Compound, Space group, System, Theory, "Mean lattice thermal conductivity at 300 K by the Boltzmann equation in r2SCAN, with one element's mass changed [W/(m K)]", "Lattice thermal conductivity in its best direction at 300 K by the Boltzmann equation in r2SCAN, with one element's mass changed [W/(m K)]", "Lattice thermal conductivity in its worst direction at 300 K by the Boltzmann equation in r2SCAN, with one element's mass changed [W/(m K)]", "Ratio of the best direction's lattice thermal conductivity to the worst's at 300 K by the Boltzmann equation in r2SCAN, with one element's mass changed", "Mean lattice thermal conductivity with one isotope of each element at 300 K by the Boltzmann equation in r2SCAN, with one element's mass changed [W/(m K)]", "Mean width of the phonons, as a share of their frequency, at 300 K by the Boltzmann equation in r2SCAN, with one element's mass changed [%]"
Tm2PtO2Se2Cl2, "P-3m1, no. 164", "temperature: 300, mass of: O, mass: 300.0", "Boltzmann equation in r2SCAN+rVV10, with O's mass set to 300", 21.78, 32.42, 0.49, 65.51, 22.81, 0.9
KTeSe, "I-42d, no. 122", "temperature: 300, mass of: K, mass: 73.0", "Boltzmann equation in r2SCAN+rVV10, with K's mass set to 73", 0.31, 0.33, 0.26, 1.24, 0.31, 5.9